First-principles data

formula	symmetry	method	Frohlich coupling strength for holes	polaron binding energy for holes [meV]	hole polaron effective mass [m_e]	mean longitudinal optical phonon energy [meV]
Hf2FePtSb2	I-42d, no. 122	r²SCAN	0.504	16	1.5	32